DFT results

We ran r²SCAN+rVV10 on CoAuSn4 (space group P4/mmm) and found that its cell volume is 131.1 Å³ and its number of atoms in the cell is 6. When Li7Ge2 (space group P-3m1) is calculated with r2SCAN, the cell volume is 135.7 Å³ and the number of formula units Z is 1. We ran LDA on Nb4Ga3 (space group P6/mmm) and found that its unit-cell volume (7 atoms) is 110.9 Å³. We ran r2SCAN on Cu$_{9}$ZnAl$_{2}$ (space group P4/mmm) and found that its volume of the unit cell (12 atoms) is 144.2 Å³. When AuGeSb (space group F$\bar{4}$3m) is calculated with r2SCAN, the conventional cell volume is 280.7 Å³, the number of atoms in the cell is 12 and the volume per atom is 23.40 Å³. We ran rVV10 on Hf4Ta4TeSe3 (space group I4mm) and found that its conventional cell volume is 520.1 Å³, its number of atoms in the cell is 24 and its volume per atom is 21.67 Å³. We ran r²SCAN+rVV10 on SrSiF (space group R$\bar{3}$m) and found that its unit cell volume (hexagonal axes) is 357.3 Å³, its number of atoms in the cell is 18 and its volume per atom is 19.85 Å³. When HfMn$_{2}$As$_{2}$ (space group I4/mmm) is calculated with r2SCAN, the unit cell volume is 147.5 Å³ and the number of formula units Z is 2. We ran r2SCAN on V$_{12}$ZnGa$_{3}$ (space group Pmmm) and found that its volume of the conventional unit cell (Z = 1) is 215.5 Å³ and its volume per atom is 13.47 Å³. We ran PBEsol on Nb$_{3}$GaC$_{2}$ (space group P6$_{3}$/mmc) and found that its volume of the conventional unit cell (12 atoms) is 157.0 Å³. When NaMn3F7 (space group Imma) is calculated with PBE+U, the conventional cell volume (44 atoms) is 613.4 Å³ and the volume per atom is 13.94 Å³. When apatite-type Sr$_{5}$V$_{3}$O$_{12}$Br is calculated with r2SCAN, the unit cell volume is 674.9 Å³ and the number of formula units Z is 2. When B4P3N (space group P-43m) is calculated with PBE, the volume of the conventional unit cell (Z = 1) is 81.67 Å³. We ran PBEsol on ScRuZn$_{2}$ (space group Fm$\bar{3}$m) and found that its unit cell volume (Z = 4) is 237.3 Å³ and its volume per atom is 14.83 Å³. When KTlAl2O4 (space group R-3m) is calculated with r2SCAN, the unit cell volume (hexagonal axes) is 783.8 Å³ and the number of atoms in the cell is 48. When β-Cu2HgI4 (space group I-42m) is calculated with PBEsol, the volume of the unit cell is 442.4 Å³ and the number of formula units Z is 2. When TaGa3 (space group Imm2) is calculated with r2SCAN, the cell volume V (Z = 2) is 129.7 Å³ and the volume per atom is 16.21 Å³. When Cr$_{6}$CdGe (space group Pm$\bar{3}$) is calculated with MACE-MPA-0 (machine-learned potential), the unit cell volume (8 atoms) is 103.1 Å³ and the volume per atom is 12.88 Å³. We ran r²SCAN+rVV10 on C$_{7}$H$_{7}$N$_{5}$O$_{2}$S (space group P$\bar{1}$) and found that its cell volume is 451.0 Å³ and its number of atoms in the cell is 44. We ran r2SCAN on Hg$_{3}$O(SO$_{4}$) (space group Cm) and found that its unit cell volume (Z = 2) is 311.0 Å³. We ran TPSS on YNiBi (space group P6$_{3}$/mmc) and found that its unit cell volume is 132.0 Å³ and its number of atoms in the cell is 6. We ran PBE on PrIr₄B₄ (space group P4₂/n, tetragonal) and found that its cell volume (Z = 2) is 237.1 Å³. We ran PBE on CsRbPtCl$_{3}$Br$_{3}$ (space group R3m) and found that its unit cell volume (hexagonal axes) is 916.6 Å³ and its number of formula units Z is 3. We ran HSEsol on Cs2PdI2Br4 (space group Cmmm) and found that its cell volume is 1306 Å³ and its number of formula units Z is 4.